{"formula": "Fr₂NaAsO₄", "sg": "P2₁/m", "xc": "DFT-r2SCAN", "unit cell volume [Å³]": 324.0, "number of atoms in the cell": 16}
{"formula": "HgGa4As4Se", "sg": "R3m", "xc": "r²SCAN+rVV10", "unit cell volume (hexagonal axes) [Å³]": 707.1, "number of formula units Z": 3}
{"formula": "Rb2TlScCl6", "sg": "P4/mmm", "xc": "DFT-PBEsol", "volume of the conventional unit cell [Å³]": 321.3, "number of atoms in the cell": 10}
{"formula": "SrFeO₄", "sg": "P2₁/c", "xc": "r²SCAN+U", "conventional cell volume (24 atoms) [Å³]": 339.6}
{"formula": "Pb₂SnTiO₆", "sg": "P4/mmm", "xc": "DFT-PBE", "cell volume V [Å³]": 132.6, "number of atoms in the cell": 10}
{"formula": "BaCuO₄", "sg": "P-1", "xc": "DFT-HSE06", "unit-cell volume (12 atoms) [Å³]": 173.4, "volume per atom [Å³]": 14.45}
{"formula": "Cr₃Rh₁₃", "sg": "Amm2", "xc": "DFT-r2SCAN", "remark": "doubtful", "volume of the conventional unit cell [Å³]": 437.1, "number of formula units Z": 2}
{"formula": "ordered Ge₀.₂Si₀.₈", "sg": "R-3m", "xc": "PET-MAD-S 1.6 (machine-learned potential)", "cell volume V (hexagonal axes) [Å³]": 619.2, "number of atoms in the cell": 30}